{"compound": "α-lead difluoride", "space_group": "Pnma", "method": "PET-OMat-S (machine-learned potential)", "cell volume [Å³]": 202.3, "number of formula units Z": 4}
{"compound": "B2H6", "space_group": "C2/m", "method": "r2SCAN+D4", "conventional cell volume [Å³]": 146.2, "number of atoms in the cell": 16}
{"compound": "MnCo3Ga2", "space_group": "Cmmm", "method": "DFT-r2SCAN", "remark": "doubtful", "cell volume (12 atoms) [Å³]": 140.2}
{"compound": "LiAl2TaO6", "space_group": "R-3", "method": "DFT-PBEsol", "unit cell volume (hexagonal axes, 30 atoms) [Å³]": 305.8}
{"compound": "CuGaSnSe4", "space_group": "I-4", "method": "r2SCAN+rVV10", "cell volume V [Å³]": 343.6, "number of atoms in the cell": 14}
{"compound": "ScPt2Cd", "space_group": "P4/mmm", "method": "vdW-DF-cx", "volume of the conventional unit cell (Z = 1) [Å³]": 68.40, "volume per atom [Å³]": 17.10}
{"compound": "SnSi3CGe3", "space_group": "Pmm2", "method": "PET-OMAD-S (machine-learned potential)", "cell volume V [Å³]": 152.8, "number of formula units Z": 1, "volume per atom [Å³]": 19.10}
{"compound": "GeW2O7", "space_group": "C2", "method": "r2SCAN+U+rVV10", "unit cell volume [Å³]": 879.2, "number of atoms in the cell": 80}
{"compound": "TiSi2C3", "space_group": "Imm2", "method": "DFT-PBEsol", "volume of the conventional unit cell [Å³]": 134.2, "number of atoms in the cell": 12}
{"compound": "MgTaVIr3Sb3", "space_group": "Cm", "method": "DFT-r2SCAN", "conventional cell volume (18 atoms) [Å³]": 350.1}
{"compound": "B4N3As", "space_group": "P-6m2", "method": "r2SCAN+D3(BJ)", "volume of the conventional unit cell [Å³]": 91.29, "number of atoms in the cell": 8, "volume per atom [Å³]": 11.41}
{"compound": "Mg2Sc6N", "space_group": "Fm-3m", "method": "DFT-PBEsol", "unit cell volume [Å³]": 741.8, "number of atoms in the cell": 36}
{"compound": "KInSbH", "space_group": "R3m", "method": "DFT-HSE06", "volume of the conventional unit cell (hexagonal axes) [Å³]": 353.3, "number of formula units Z": 3, "volume per atom [Å³]": 29.44}
{"compound": "Pb15CdTe16", "space_group": "Im-3m", "method": "HSEsol", "volume of the conventional unit cell (Z = 2) [Å³]": 2110}
{"compound": "TlLaOSe", "space_group": "C2/m", "method": "DFT-r2SCAN", "unit cell volume [Å³]": 817.6, "number of atoms in the cell": 32}
{"compound": "Ti2PdC", "space_group": "R-3m", "method": "DFT-r2SCAN", "conventional cell volume (hexagonal axes) [Å³]": 157.3, "number of formula units Z": 3, "volume per atom [Å³]": 13.11}
{"compound": "Zn3PbTe4", "space_group": "P-43m", "method": "DFT-PBEsol", "cell volume [Å³]": 257.1, "number of formula units Z": 1}
{"compound": "CaCN2 (calcium cyanamide)", "space_group": "R-3m", "method": "MACE-MPA-0 (machine-learned potential)", "conventional cell volume (hexagonal axes) [Å³]": 180.7, "number of atoms in the cell": 12}
{"compound": "LaNiBN", "space_group": "P4/nmm", "method": "DFT-PBE", "volume of the unit cell [Å³]": 105.0, "number of formula units Z": 2}
{"compound": "Sn2ZrS3Te3", "space_group": "P3m1", "method": "rev-vdW-DF2", "cell volume V [Å³]": 243.6, "number of atoms in the cell": 9}
{"compound": "AcHf2N3", "space_group": "P-3m1", "method": "DFT-r2SCAN", "unit cell volume (Z = 1) [Å³]": 84.06}
{"compound": "Mg3CdHf4Au6", "space_group": "Pm", "method": "DFT-r2SCAN", "conventional cell volume [Å³]": 281.8, "number of formula units Z": 1}
{"compound": "brizziite (sodium antimonate)", "method": "DFT-r2SCAN", "unit-cell volume (hexagonal axes, 30 atoms) [Å³]": 387.2, "volume per atom [Å³]": 12.91}
{"compound": "ScGe (scandium monogermanide)", "space_group": "P2_1/m", "method": "DFT-r2SCAN", "unit cell volume (4 atoms) [Å³]": 76.24}
{"compound": "CoCu2", "space_group": "P-3m1", "method": "SevenNet-0 (machine-learned potential)", "unit cell volume [Å³]": 34.01, "number of formula units Z": 1}
{"compound": "Au3Ag2In2", "space_group": "C2/m", "method": "DFT-PBEsol", "volume of the unit cell (Z = 2) [Å³]": 253.0}
{"compound": "Ba2MnFeO6", "space_group": "P4/mmm", "method": "DFT-PBEsol", "unit cell volume [Å³]": 118.7, "number of atoms in the cell": 10, "volume per atom [Å³]": 11.87}
{"compound": "ZrRu7", "space_group": "Fm-3m", "method": "DFT-r2SCAN", "cell volume [Å³]": 459.8, "number of formula units Z": 4}
{"compound": "ZrNiGe2", "space_group": "P4/nmm", "method": "DFT-r2SCAN", "unit-cell volume [Å³]": 129.3, "number of formula units Z": 2, "volume per atom [Å³]": 16.16}
{"compound": "TaCuGa2", "space_group": "P4/mmm", "method": "DFT-r2SCAN", "unit-cell volume [Å³]": 58.32, "number of atoms in the cell": 4}
{"compound": "PtAgSn6", "space_group": "R-3", "method": "DFT-HSE06", "unit cell volume (hexagonal axes, 24 atoms) [Å³]": 602.3}
{"compound": "AgZn2InTe4", "space_group": "I-4", "method": "r2SCAN+rVV10", "unit cell volume [Å³]": 489.8, "number of atoms in the cell": 16}